{"formula": "TiTaVSi6", "sg": "P2", "xc": "MACE-MPA-0 (machine-learned potential)", "cell volume V (Z = 1) [Å³]": 124.1, "volume per atom [Å³]": 13.78}
{"formula": "NbN", "sg": "Fm-3m", "xc": "PBE+SOC", "unit cell volume (Z = 4) [Å³]": 86.44, "volume per atom [Å³]": 10.80}
{"formula": "Ti6Fe4ZnIn", "sg": "I4/mmm", "xc": "AM05", "unit-cell volume [Å³]": 332.3, "number of atoms in the cell": 24}
{"formula": "3R-GaSe", "xc": "HSE06+D3", "unit cell volume (hexagonal axes) [Å³]": 299.9, "number of formula units Z": 6}
{"formula": "chalcopyrite CuInSe2", "xc": "SevenNet-0 (machine-learned potential)", "volume of the unit cell (16 atoms) [Å³]": 407.0, "volume per atom [Å³]": 25.43}
{"formula": "cubic SrTiO3", "xc": "SevenNet-0 (machine-learned potential)", "unit-cell volume [Å³]": 61.35, "number of atoms in the cell": 5}
{"formula": "PtF4", "sg": "Fdd2", "xc": "PBEsol", "unit cell volume (40 atoms) [Å³]": 520.5}
{"formula": "ScHf3C4", "sg": "P2/m", "xc": "r²SCAN", "unit cell volume (32 atoms) [Å³]": 412.2}
{"formula": "NaSe", "sg": "P63/mmc", "xc": "r²SCAN+rVV10", "cell volume V [Å³]": 197.7, "number of atoms in the cell": 8}
{"formula": "Ag2ZnSiS4", "sg": "Pc", "xc": "r²SCAN", "unit cell volume (Z = 2) [Å³]": 333.3}
{"formula": "La2Fe2S5", "sg": "P21", "xc": "PBE", "volume of the conventional unit cell [Å³]": 365.6, "number of formula units Z": 2}
{"formula": "Rb2H2Se", "sg": "C2/c", "xc": "SevenNet-l3i5+D3(BJ) (machine-learned potential)", "cell volume V (20 atoms) [Å³]": 504.7}
{"formula": "LiZnN", "sg": "F-43m", "xc": "rev-vdW-DF2", "conventional cell volume (12 atoms) [Å³]": 117.1}
{"formula": "RuSi2", "sg": "Fm-3m", "xc": "RPBE", "unit cell volume (Z = 4) [Å³]": 185.6}
{"formula": "Ti10CdIn", "sg": "C2/m", "xc": "HSE06", "conventional cell volume [Å³]": 424.9, "number of formula units Z": 2, "volume per atom [Å³]": 17.70}
{"formula": "Ca2SnGeSe4", "sg": "P2/m", "xc": "PBEsol", "unit cell volume (8 atoms) [Å³]": 200.6}
{"formula": "SrYO2", "sg": "Pca21", "xc": "r²SCAN+rVV10", "unit-cell volume [Å³]": 665.9, "number of formula units Z": 8}
{"formula": "HfMoSi", "sg": "Pnma", "xc": "MACE-MPA-0 (machine-learned potential)", "conventional cell volume [Å³]": 198.0, "number of formula units Z": 4}
{"formula": "LiSH", "sg": "P4/nmm", "xc": "vdW-DF-cx", "cell volume (Z = 2) [Å³]": 99.90}
{"formula": "Ag2Cu3Al2", "sg": "C2/m", "xc": "PBEsol", "volume of the unit cell (Z = 2) [Å³]": 192.4}
{"formula": "TiSn", "sg": "P63/mmc", "xc": "LAK", "unit-cell volume (Z = 2) [Å³]": 92.90, "volume per atom [Å³]": 23.23}
{"formula": "NaInP2Se3S3", "sg": "P1", "xc": "r²SCAN+D3(BJ)", "volume of the conventional unit cell [Å³]": 238.0, "number of formula units Z": 1}
{"formula": "CuHfN2", "sg": "P3m1", "xc": "LDA", "unit cell volume [Å³]": 44.71, "number of formula units Z": 1}
{"formula": "B20 NiSi", "sg": "P213", "xc": "MACE-MPA-0 (machine-learned potential)", "unit cell volume (8 atoms) [Å³]": 89.61}